DFT results

cubic V3Rh [Pm-3n, cubic], at 600 K by DFT-r2SCAN => wavenumber below which vibrational modes carry 50% of the heat current 137 cm-1, wavenumber below which vibrational modes carry 90% of the heat current 248 cm-1
ZnH2CdO2Cl2 [P3m1] by MACE-MPA-0+D3(BJ) (machine-learned potential) => min. optical phonon freq. at Γ (imag. as negative) 32.28 cm-1